Calculated properties

C₉H₈BrNO (P1̄) by HSE06+BSE → binding energy of the lowest Q = 0 exciton 2.310 eV, lowest optically allowed excitonic transition energy 3.223 eV
Li5AsO5 (C2/m) by HSE06+BSE → binding energy of the lowest Q = 0 exciton 1.293 eV, refractive index at 589 nm including excitonic effects 1.873